According to r2SCAN+rVV10, C6H3Ag2ClO4S (P21/c) has an energy of exfoliation of 14.9 meV/Å^2, an exfoliation energy per atom of 15 meV per atom, an ionisation energy I of the free-standing layer of 5.76 eV and a monolayer EA of 3.63 eV.
At the r2SCAN+rVV10 level, PtTe3 (P-3m1) shows an energy of exfoliation of 24.1 meV/Å^2 and an exfoliation energy without dispersion correction of 5.5 meV/Å^2.
At the r2SCAN+rVV10 level, Ta2VSe6 (C2/m) shows an energy of exfoliation of 20.2 meV/Å^2, an exfoliation energy per atom of 73 meV per atom and an exfoliation energy relative to a lower-energy bulk stacking of 21.8 meV/Å^2.
According to r2SCAN+rVV10, C9H16DyNaO9 (P-1) (remark: 4f levels left out) has an energy of exfoliation of 11.1 meV/Å^2, an exfoliation energy per atom of 12 meV per atom, an exfoliation energy of the unrelaxed monolayer of 14.1 meV/Å^2 and an ionisation energy I of the free-standing layer of 6.34 eV.
At the rev-vdW-DF2 level, Mg2Ga2S5 (P-3m1) shows an energy of exfoliation of 16.1 meV/Å^2.
According to r2SCAN+D4, Y4As3 (R-3m) has an energy of exfoliation of 106.84 meV/Å^2.
At the r2SCAN+rVV10 level, TlAg2RuBr8 (P2/m) shows an energy of exfoliation of 14.2 meV/Å^2, an exfoliation energy per atom of 65 meV per atom, a work function of the layer of 5.93 eV, an overall nucleus-to-nucleus thickness of the 2D sheet of 3.13 Å and an interlayer spacing in the crystal of 5.96 Å.
At the r2SCAN+rVV10 level, Nb2NiSe4S2 (C2/m) shows an energy of exfoliation of 22.8 meV/Å^2, an exfoliation energy per atom of 78 meV per atom, a monolayer DOS at EF of 0.17 per eV per atom, a VB–CB overlap (monolayer) of 0.63 eV and a work function of the layer of 5.48 eV.
According to r2SCAN+rVV10, lizardite-1T (Mg3Si2O5(OH)4) has an energy of exfoliation of 36.6 meV/Å^2.
According to r2SCAN+D4, Hf3Se2 (I4/mmm) has an energy of exfoliation of 22.2 meV/Å^2 and an exfoliation energy without dispersion correction of 9.36 meV/Å^2.
At the r2SCAN+U+rVV10 level, CaCo2Mn4O12 (C2) shows an energy of exfoliation of 22.0 meV/Å^2, an exfoliation energy per atom of 24 meV per atom, an exfoliation energy relative to a lower-energy bulk stacking of 23.6 meV/Å^2 and an ionisation energy I of the free-standing layer of 8.74 eV.
At the r2SCAN+rVV10 level, Ba6RhAu (C2/m) shows an energy of exfoliation of 36.5 meV/Å^2, an exfoliation energy per atom of 266 meV per atom, a monolayer DOS at EF of 0.87 per eV per atom, a work function of the layer of 2.33 eV and an overall nucleus-to-nucleus thickness of the 2D sheet of 4.21 Å.
At the r2SCAN+D4 level, 1T-TiSe2 shows an energy of exfoliation of 17.6 meV/Å^2 and an exfoliation energy without dispersion correction of 5.74 meV/Å^2.
According to r2SCAN+rVV10, Cu2MoTe4 (I-42m) has an energy of exfoliation of 24.2 meV/Å^2, an exfoliation energy per atom of 113 meV per atom and an ionisation energy I of the free-standing layer of 4.80 eV.
According to r2SCAN+U+rVV10, LiMnI3 (C2/m) has an energy of exfoliation of 12.9 meV/Å^2, an exfoliation energy per atom of 39 meV per atom and an ionisation energy I of the free-standing layer of 6.73 eV.
According to r2SCAN+rVV10, MnPdTe4 (C2/m) has an energy of exfoliation of 29.5 meV/Å^2 and an exfoliation energy without dispersion correction of 11.42 meV/Å^2.
According to vdW-DF3-opt2, WSeS (Pnnm) has an energy of exfoliation of 23.5 meV/Å^2.
According to r2SCAN+rVV10, CuNi(CN)4 (Cmcm) has an energy of exfoliation of 14.5 meV/Å^2 and an exfoliation energy without dispersion correction of 5.5 meV/Å^2.
At the r2SCAN+rVV10 level, In(SeH)Se (Pc) shows an energy of exfoliation of 14.5 meV/Å^2, an exfoliation energy per atom of 51 meV per atom, a ΔV_vac across the monolayer of 0.35 eV, an overall nucleus-to-nucleus thickness of the 2D sheet of 3.77 Å and a monolayer strain on release from the crystal of 0.0 %.
According to rev-vdW-DF2, CuZnGa2Al(NH3)Se5S (Pmn21) has an energy of exfoliation of 22.4 meV/Å^2.
At the r2SCAN+rVV10 level, CoTaTe2 (P3m1) shows an energy of exfoliation of 25.5 meV/Å^2, an exfoliation energy per atom of 87 meV per atom, a ΔV_vac across the monolayer of 0.59 eV, an overall nucleus-to-nucleus thickness of the 2D sheet of 3.69 Å and a monolayer strain on release from the crystal of 0.0 %.
At the r2SCAN+rVV10 level, RbTcO2F4 (P-421m) shows an energy of exfoliation of 10.7 meV/Å^2, an exfoliation energy per atom of 21 meV per atom, an ionisation energy I of the free-standing layer of 9.10 eV and a monolayer EA of 6.15 eV.
According to r2SCAN+rVV10, NaUCl6 (P-31c) has an energy of exfoliation of 9.5 meV/Å^2.
According to r2SCAN+D4, 2H-WTe2 has an energy of exfoliation of 20.4 meV/Å^2 and an exfoliation energy without dispersion correction of 4.77 meV/Å^2.